First-principles data

Sr3Rh7P2 [R-3m, #166]; r²SCAN; conventional cell volume (hexagonal axes, 36 atoms): 652.7 Å³; volume per atom: 18.13 Å³
RhSeCl [R3m]; r2SCAN+rVV10; conventional cell volume (hexagonal axes, Z = 3): 187.5 Å³
tetragonal V2O(PO4); r²SCAN; conventional cell volume: 359.0 Å³; number of formula units Z: 4
In2Al5GaSb2As6 [Fmm2, #42]; mBEEF; conventional cell volume: 1645 Å³; number of formula units Z: 4
Fe6GaSi [P-6m2, #187]; PET-OMat-S (machine-learned potential); conventional cell volume (8 atoms): 93.54 Å³
In2GaAl2P5 [R3m, #160]; PET-OMat-S (machine-learned potential); conventional cell volume (hexagonal axes): 690.0 Å³; number of formula units Z: 3
K2ScInCl6 [R-3, #148]; PBEsol; conventional cell volume (hexagonal axes, 30 atoms): 899.3 Å³
Pd3Al [I4/mmm, #139]; PET-OMAD-S (machine-learned potential); conventional cell volume: 114.4 Å³; number of atoms in the cell: 8; volume per atom: 14.30 Å³
BaCaZnBi2 [Cmc21]; PBEsol; conventional cell volume (Z = 4): 640.0 Å³
MgCd2ZnSe4 [Cm]; r²SCAN; conventional cell volume: 425.8 Å³; number of formula units Z: 2
La4Si3 [I-43d, #220]; r²SCAN; conventional cell volume (28 atoms): 816.5 Å³
Ti6SnBi2 [P-62m, #189]; r2SCAN+SOC; conventional cell volume: 178.1 Å³; number of atoms in the cell: 9
ordered Mg0.4Cd0.6O [I-4m2, #119]; PBE+D3(BJ); conventional cell volume: 295.9 Å³; number of atoms in the cell: 20
Ba3Hf2S7 [I4/mmm, #139]; r²SCAN; conventional cell volume (24 atoms): 632.0 Å³
HoCr2Fe2Si2 [Pnnm, #58]; PBE; conventional cell volume (14 atoms): 191.5 Å³
Ti5Pt3Ni2Ge5 [C2, #5]; HSE06; conventional cell volume: 489.7 Å³; number of atoms in the cell: 30
Nb8V [C2/m, #12]; r²SCAN; conventional cell volume: 314.8 Å³; number of atoms in the cell: 18; volume per atom: 17.49 Å³
In3Al3P5N [P3m1]; LDA; conventional cell volume: 247.3 Å³; number of atoms in the cell: 12
LaScNiO4 [I4mm, #107]; MACE-MPA-0 (machine-learned potential); conventional cell volume (14 atoms): 172.1 Å³
CsYTa2O7 [Pmc21]; HSE06; conventional cell volume: 329.6 Å³; number of atoms in the cell: 22
ScGaPAs [P3m1, #156]; PBEsol; conventional cell volume: 96.98 Å³; number of formula units Z: 1
RbCeHgSe3 [Cmcm, #63]; r2SCAN+rVV10; conventional cell volume: 740.2 Å³; number of atoms in the cell: 24; volume per atom: 30.84 Å³
HgCdTe2 [P63mc, #186]; PBEsol; conventional cell volume: 275.6 Å³; number of formula units Z: 2; volume per atom: 34.45 Å³
AsSb [P63/mmc, #194]; rev-vdW-DF2; conventional cell volume (4 atoms): 100.7 Å³
ScAlAs2 [P3m1]; PBE; conventional cell volume (Z = 1): 105.0 Å³
SrCuSn [P63/mmc, #194]; PET-OMAD-S (machine-learned potential); conventional cell volume (Z = 2): 157.8 Å³
Ag2O [P42/mnm]; SevenNet-l3i5 (machine-learned potential); conventional cell volume (Z = 2): 98.97 Å³
C54 TiSi2 [Fddd, #70]; PET-MAD-S 1.6 (machine-learned potential); conventional cell volume: 332.5 Å³; number of formula units Z: 8; volume per atom: 13.85 Å³
VFe5 [P4/mmm, #123]; r²SCAN; conventional cell volume (Z = 1): 71.64 Å³; volume per atom: 11.94 Å³
Co5Al3 [P3m1, #156]; HISS (remark: doubtful); conventional cell volume: 106.9 Å³; number of atoms in the cell: 8; volume per atom: 13.36 Å³
SnSi [R-3m, #166]; r²SCAN; conventional cell volume (hexagonal axes): 325.0 Å³; number of formula units Z: 6
V3Ni5B2 [P4/mbm, #127]; PBE; conventional cell volume: 210.6 Å³; number of formula units Z: 2; volume per atom: 10.53 Å³